Simulation summary

CaTeO4 (space group Pbcn) by r²SCAN → electrons per atom (filled shells, Te 5s) 0.7, band centre from the valence band top (filled shells, Te 5s) -9.21 eV, electrons per atom (filled shells, Te 5p) 1.3, band centre from the valence band top (filled shells, Te 5p) -5.05 eV, electrons per atom (filled shells, O 2p) 5.1, band centre from the valence band top (filled shells, O 2p) -2.05 eV
BaPd(SO4)2 (space group C2/m) by r²SCAN → field gradient Vzz (Ba) -8.20 ×10²¹ V/m², field gradient's asymmetry (Ba) 0.13, quadrupole coupling size (Ba) 46.8 MHz, highest NQR line (Ba) 23.5 MHz, field gradient Vzz (S) -2.73 ×10²¹ V/m², field gradient's asymmetry (S) 0.56
Mg2Ir5B2P (space group P4/mbm) by r²SCAN → shear modulus 102 GPa, Young's modulus 270 GPa, Poisson ratio 0.32, density 14 g/cm³, hydrostatic bulk modulus 247 GPa, universal anisotropy index 0.27
DyPdGe (space group Imm2) by r²SCAN → mean Bader charge (Dy) 1.63 e, mean Bader charge (Pd) -0.99 e, mean Bader charge (Ge) -0.64 e
SrZnHf2N4 (space group Cmcm), CB electrons by r2SCAN + spin-orbit coupling (remark: The undoped crystal's own electrons and holes change the coefficient by 10 μV/K or more up to 10¹⁸ per cm³ at 900 K, and the second set's often at heavier doping and lower temperature too. Those values hang on the gap, and on giving electrons and holes the same relaxation time. r2SCAN usually makes a gap too narrow. HSE06 gives these bands a gap of 1.57 eV) → highest power factor over relaxation time (300 K) 4.4 ×10¹⁰ W/(m K² s), highest power factor over relaxation time (600 K) 12 ×10¹⁰ W/(m K² s), highest power factor over relaxation time (900 K) 23 ×10¹⁰ W/(m K² s)
AgZnPO4 (space group P21), Ag interstitial, in equilibrium with the phases into which the crystal would decompose by r2SCAN with HSE06 band edges → formation energy with Fermi level in mid gap 1.07 eV
Sc6GeAs2Te3 (space group C2/m) by r²SCAN → states at the Fermi level per eV per atom of its element (Te 5p) 0.069
CrFe2GaC (space group P4/mmm) by r²SCAN → field gradient Vzz (Cr) -12.3 ×10²¹ V/m², field gradient's asymmetry (Cr) 0.01, quadrupole coupling size (Cr) 44.5 MHz, highest NQR line (Cr) 22.2 MHz, field gradient Vzz (Fe) -11.2 ×10²¹ V/m², field gradient's asymmetry (Fe) 0.31
BaY4Si5O17 (space group P21/m), Mg on Y's site, site 4f at 0.35 0.66 0.02 by r2SCAN with HSE06 band edges → zero phonon line (electron capture at charge 0) 5.34 eV, relaxation energy (electron capture at charge 0) 1.27 eV, mean phonon energy (electron capture at charge 0) 79 meV, lower bound on the Huang Rhys factor (electron capture at charge 0) 16.0, classical barrier to nonradiative capture (electron capture at charge 0) 3.28 eV, emission peak if radiative (electron capture at charge 0) 4.07 eV
CaSb2RuO6 (space group R3), -1.5% uniaxial strain along [0001] by SevenNet-0 (machine-learned potential) → volume 14.3 Å³ per atom
BiTeSe4 (space group P2/m) by r2SCAN+rVV10 (remark: metallic, and in good metals electrons carry most of the heat) → bulk over shear modulus 3.17, longitudinal sound speed 2.78 km/s, transverse sound speed 1.31 km/s, mean sound speed 1.48 km/s, Debye temperature 145 K, minimum lattice thermal conductivity 0.33 W/(m K)
DyPtGa (space group Pnma) by r²SCAN → plasma energy 4.2 eV, root mean square Fermi speed 0.51 ×10⁶ m/s, states of both spins at Fermi level 0.50 per eV per atom, electron phonon coupling lambda 0.53, transport electron phonon coupling 0.53, phonon energy below which half of the transport coupling lies 9.8 meV
MgZnScAlS5 (space group P3m1), (0001) slab by r²SCAN → surface energy 0.21 J/m²
Bi3In5S12 (space group C2/m), Pb on the Bi site, site 4i at 0.45 0 0.29 by DD-RSH-CAM → transition level above valence band (+1/-1) 0.30 eV, transition level below conduction band (+1/-1) 1.93 eV
Rh3Pd (space group I4/mmm) by optB88-vdW → density of states within about 0.2 eV of the Fermi level 1.519 states/eV per atom, mean Fermi velocity 3.461 10⁵ m/s
Sr2CaBiO6 (space group P21/c) by r²SCAN → elastic constant (C44) 43.7 GPa, elastic constant (C55) 37.6 GPa, elastic constant (C66) 47.8 GPa, elastic constant (C15) 1.5 GPa, elastic constant (C25) -5.9 GPa, elastic constant (C35) 7.5 GPa